Calculated properties

## C10H8CdCl4N2 in P2_1/c, monoclinic
r2SCAN+rVV10 results
number of 2p electrons per carbon atom in filled states: 2.8
mean energy of the filled carbon 2p states measured from the valence band edge: -4.78 eV
number of 3p electrons per chlorine atom in filled states: 5.4
mean energy of the filled chlorine 3p states measured from the valence band edge: -1.79 eV

## ScRu2Al in Imm2, orthorhombic, 99Ru Mössbauer spectrum
r²SCAN results
average isomer shift relative to Ru metal: -0.21 mm/s

## Pm-3m LaZn(110)/F-43m AlP(110)
r2SCAN+rVV10 with HSE06 band edges results
remark: this method failed a lab check: a barrier's change between two metals on one substrate
barrier height Φ_Bn: 0.450 eV
barrier height Φ_Bp: 1.82 eV

## TiIrCuAl in F-43m, cubic
PET-OMAD-S (machine-learned potential) results
compression modulus: 179 GPa

## BaIn2Al2 in P4/nmm, tetragonal
r²SCAN results
mean atomic volume: 26.7 Å3/atom

## ZnCdHg2S3Se in Pm
HSE06 results
remark: doubtful
hole eff. mass (directional harmonic avg.): 0.274 m0

## I-42d AgGaTe2(110) on P-4m2 InGaSb2(112) [zincblende (110)], fit 2
r2SCAN+rVV10 with dielectric-dependent hybrid r2SCAN band edges results
remark: not checked against measurements
valence band offset ΔE_v (positive if lower in InGaSb2): -0.59 eV
conduction band offset ΔE_c (positive if lower in InGaSb2): 0.51 eV

## ZrMoN in P4/nmm, at 4 GPa
r²SCAN results
lowest Γ-point phonon frequency excluding acoustic modes (imaginary reported as negative): 139.2 1/cm

## lacunar spinel GaNb4S8, (1 0 0) surface, 4 S termination above 2 Nb
r²SCAN results
tensile surface stress τ averaged over in-plane directions: 1.0 N/m

## indium(III) telluride in Imm2, orthorhombic, at T = 600 K
r2SCAN+rVV10 results
median phonon group velocity (heat-carrying modes, κ_max direction): 1.1 km/s
median relaxation time of heat-carrying phonons along the highest-κ direction: 4.9 ps

## CaAg2SnS4 in I-42m, tetragonal, electrons
r2SCAN + spin-orbit coupling results
S (300 K, doping 1e+18 cm⁻³): -327 μV/K
S (300 K, doping 1e+19 cm⁻³): -148 μV/K
S (300 K, doping 1e+20 cm⁻³): -42 μV/K

## ZnGeSe2 in P3m1, trigonal, holes
HSE06 + spin-orbit coupling results
(PF/τ)_max (300 K, abs(S) ≥ 100 μV/K): 9.8 ×10¹⁰ W/(m K² s)

## Ca2Sc4P3O2 in I4/mmm, tetragonal
r²SCAN results
zz component of the Ca electric-field-gradient tensor in its principal axis system: -2.49 ×10²¹ V/m²
Ca quadrupolar asymmetry parameter η_Q: 0.00
unsigned quadrupole coupling constant (QCC) of Ca: 2.46 MHz
max. NQR freq. (Ca): 0.527 MHz
zz component of the Sc electric-field-gradient tensor in its principal axis system: -4.98 ×10²¹ V/m²
Sc quadrupolar asymmetry parameter η_Q: 0.61

## CaMg3Se4 in Cm, monoclinic, uniaxial strain ∥ [010]: -2.4%
r²SCAN results
mean atomic volume: 28.2 Å3/atom

## Na2PtSe2 in Cmc2_1, orthorhombic, (0 1 0) surface, Se termination above Na, from the bulk band edges
r²SCAN results
surface ionization energy: 4.33 eV

## calcite calcium carbonate in R-3c, rhombohedral
r²SCAN results
formation energy from the elements: -2.43 eV per atom
measured: formation enthalpy -1206.9 kJ/mol, or -2.5017 eV/atom (calcite)

## Na6AgCl8 in Fm-3m, cubic
r²SCAN results
lightness (L*): 31
a* value: 15
CIE 1976 b* coordinate: 4
C* value in CIELAB color space: 16

## NaAs3O4Br2 in Amm2, orthorhombic
mTASK results
computed minimum vertical band gap: 2.472 eV

## PrNi2P2 in I4/mmm
r²SCAN results
DOS at the Fermi level: 0.34 per eV per atom

## YTi2Ru3 in P4/mmm
r²SCAN results
remark: without LO-TO splitting
maximum zone-center phonon frequency (no LO-TO splitting): 354 1/cm

## Sr16Cr7RhSb8O48 in I4/m, tetragonal
r2SCAN+U results
maximum local moment m_max: 2.43 Bohr magnetons
net magnetization: 0.04 T
energy of the lowest non-ferromagnetic order relative to the ferromagnetic state: -2 meV per magnetic atom

## K3TlF4 in Amm2
r²SCAN results
volumetric mass density: 4.21 g/cm^3

## ZnSiSe in Pmn2_1, orthorhombic
r²SCAN results
formation energy from the elements: -0.47 eV per atom

## ZrCo5Si3 in P6_3/m, hexagonal
r²SCAN results
number of 4d electrons per zirconium atom in filled states: 3.1
occupied Zr 4d band centre relative to E_F: -2.76 eV
number of 3d electrons per cobalt atom in filled states: 8.0
occupied Co 3d band centre relative to E_F: -2.06 eV
number of 3p electrons per silicon atom in filled states: 3.0
occupied Si 3p band centre relative to E_F: -4.21 eV

## CuScTiS4 in Imma, orthorhombic
r²SCAN results
unsigned quadrupole coupling constant (QCC) of Sc: 5.04 MHz
max. NQR freq. (Sc): 1.07 MHz
zz component of the Ti electric-field-gradient tensor in its principal axis system: -1.90 ×10²¹ V/m²
Ti quadrupolar asymmetry parameter η_Q: 0.69
unsigned quadrupole coupling constant (QCC) of Ti: 11.3 MHz
max. NQR freq. (Ti): 2.31 MHz